First-principles data

Formula & Space group & Functional & Remark & Result \\
\hline
NbTa$_2$Mo & #216 & rSCAN & - & volume of the conventional unit cell 276.1 Å³; number of formula units Z 4; volume per atom 17.26 Å³ \\
SiGeO$_4$ & #65 & DFT (r2SCAN) & - & volume of the conventional unit cell 103.0 Å³; number of formula units Z 2 \\
delafossite copper aluminum oxide & #166 & DFT (LDA) & - & volume of the conventional unit cell (hexagonal axes, 12 atoms) 115.9 Å³ \\
PbSiO$_4$ & #82 & hybrid DFT (HSE06) & - & volume of the conventional unit cell (Z = 2) 222.6 Å³ \\
Pt$_2$AuSn$_4$ & #166 & PET-OMat-S (machine-learned potential) & - & volume of the conventional unit cell (hexagonal axes) 479.9 Å³; number of atoms in the cell 21 \\
Ti$_2$Nb$_4$C$_3$ & #164 & DFT (r2SCAN) & - & volume of the conventional unit cell 123.8 Å³; number of formula units Z 1 \\
GST & #8 & PET-OMat-S (machine-learned potential) & - & volume of the conventional unit cell (Z = 2) 581.8 Å³ \\
La$_6$Bi$_2$Te$_3$S & #12 & r2SCAN+rVV10 & - & volume of the conventional unit cell (24 atoms) 797.3 Å³ \\
RuIrO$_4$ & #65 & DFT (r2SCAN) & - & volume of the conventional unit cell 126.0 Å³; number of formula units Z 2 \\
V$_3$Mo$_3$Ni$_2$ & #155 & DFT (r2SCAN) & - & volume of the conventional unit cell (hexagonal axes) 323.0 Å³; number of atoms in the cell 24; volume per atom 13.46 Å³ \\
Ti2ZnBr4 & C2/m & r2SCAN+rVV10 & - & volume of the conventional unit cell 379.6 Å³; number of formula units Z 2 \\
yttrium orthoferrite & #167 & DFT (r2SCAN) & - & volume of the conventional unit cell (hexagonal axes, 30 atoms) 341.0 Å³; volume per atom 11.37 Å³ \\
Ga$_5$Al$_3$GeO$_{14}$ & #146 & DFT (r2SCAN) & - & volume of the conventional unit cell (hexagonal axes, Z = 3) 689.3 Å³ \\
Cs7Fe2O8 & P21/c & r2SCAN+U & - & volume of the conventional unit cell 1597 Å³; number of formula units Z 4; volume per atom 23.49 Å³ \\
CuAgSbO$_3$ & #7 & DFT-PBEsol & - & volume of the conventional unit cell 314.6 Å³; number of formula units Z 4; volume per atom 13.11 Å³ \\
Sr4SSe3 & P2/c & DFT (r2SCAN) & - & volume of the conventional unit cell 480.5 Å³; number of formula units Z 2 \\
LaCu & Pnma & PET-OMAD-S (machine-learned potential) & doubtful: it relaxed to a cell whose proportions differ from the given one's by over 8% & volume of the conventional unit cell (Z = 4) 186.4 Å³ \\
Cs2LiLuCl6 & R-3m & DFT (LDA) & - & volume of the conventional unit cell (hexagonal axes, Z = 6) 1550 Å³ \\
GaSiO$_3$ & #88 & DFT (r2SCAN) & - & volume of the conventional unit cell (Z = 32) 2438 Å³ \\
Zn$_8$SeS$_3$Te$_4$ & #119 & DFT-PBEsol & - & volume of the conventional unit cell 761.6 Å³; number of atoms in the cell 32 \\
Ba2AuAl2 & R-3m & DFT-PBEsol & - & volume of the conventional unit cell (hexagonal axes, 15 atoms) 505.7 Å³ \\
NiZnSSe & #8 & MACE-MPA-0 (machine-learned potential) & - & volume of the conventional unit cell 157.8 Å³; number of formula units Z 2 \\
Ir2SiTe3 & P21 & r2SCAN+rVV10 & - & volume of the conventional unit cell (Z = 2) 247.9 Å³ \\
Ca2WO5 & P21/c & DFT (r2SCAN) & - & volume of the conventional unit cell 410.6 Å³; number of formula units Z 4 \\
Au & Im-3m & DFT (LDA) & - & volume of the conventional unit cell 33.38 Å³; number of atoms in the cell 2 \\
Sb4Se3Te3 & C2/m & PBE+D3(BJ) & - & volume of the conventional unit cell (20 atoms) 577.6 Å³ \\
ZrCu$_6$Si$_2$ & #164 & DFT (r2SCAN) & - & volume of the conventional unit cell 117.7 Å³; number of formula units Z 1 \\
IrIn$_2$ & #225 & BLYP & - & volume of the conventional unit cell 280.4 Å³; number of atoms in the cell 12 \\
Ag$_4$IrCu & #97 & PET-OMat-S (machine-learned potential) & - & volume of the conventional unit cell 208.1 Å³; number of formula units Z 2 \\
BaCeNi$_2$N$_2$ & #31 & DFT (r2SCAN) & - & volume of the conventional unit cell (12 atoms) 209.2 Å³; volume per atom 17.43 Å³ \\
Ti$_2$RuZn & #123 & DFT (r2SCAN) & - & volume of the conventional unit cell 59.28 Å³; number of atoms in the cell 4; volume per atom 14.82 Å³ \\
barium aluminate & #182 & B1WC & - & volume of the conventional unit cell 204.1 Å³; number of formula units Z 2; volume per atom 14.58 Å³ \\